{"compound": "La-Y-Mg compound LaYMg4", "space_group": "F-43m, cubic", "method": "r²SCAN", "conventional cell volume (Z = 4) [Å³]": 651.6}